DFT results

* In2W3O12 [Pbcn]: r2SCAN cell volume (Z = 4) 1274 Å³